ScAl$_2$N$_3$ (space group Amm2); DFT-HSE06; unit-cell volume (Z = 4) 263.8 Å³
baddeleyite-type HfO$_2$; DFT-PBE; conventional cell volume 141.9 Å³; number of formula units Z 4
Ba$_2$TiSnO$_6$ (space group P4/mmm); DFT-PBE; volume of the conventional unit cell (10 atoms) 141.0 Å³; volume per atom 14.10 Å³
TiTaGe$_2$ (space group Pmmm); PET-OMAD-S (machine-learned potential); conventional cell volume (4 atoms) 63.46 Å³
Hf2ScCu3Al6 (space group C2/m); DFT-r2SCAN; cell volume 382.3 Å³; number of formula units Z 2
BaPbMo$_2$O$_8$ (space group I-4); PET-OMat-S (machine-learned potential); conventional cell volume 394.7 Å³; number of atoms in the cell 24
CaB4 (space group Pnma); MACE-MPA-0 (machine-learned potential); cell volume 195.4 Å³; number of formula units Z 4
InVO$_3$ (space group Pnma); SevenNet-0 (machine-learned potential); volume of the conventional unit cell 229.8 Å³; number of atoms in the cell 20